Calculated properties

## A15 Ti3Pt
G0W0@r2SCAN results
G0W0 electron lifetime at 2 eV: 3.8 fs
electron λ_inel (2 eV, G₀W₀): 1.0 nm
electron λ_inel (5 eV, G₀W₀): 0.4 nm
τh at 2 eV (G₀W₀): 2.4 fs
hot-hole inelastic mean free path λh at 2 eV from one-shot GW: 0.8 nm

## Mn2Co5Sb (space group Amm2, no. 38)
r2SCAN results
E_form: -0.07 eV/atom

## SrCo2P2N (space group I4/mmm)
r2SCAN + SOC results
magnetic anisotropy ΔE: -0.017 meV per magnetic atom
magnetic polarization J (spin only): 0.09 T

## MnPt9Ge2 (space group P4/mmm)
r2SCAN results
density of states at the Fermi level with spin-orbit coupling: 0.49 per eV per atom